Within HISS, Rh4As4Se3S [Cm] is found to have a unit cell volume of 419.8 Å³ and a number of atoms in the cell of 24.

L21 CuAuZn2 was studied in DFT-PBE, where its conventional cell volume (Z = 4) equals 235.4 Å³.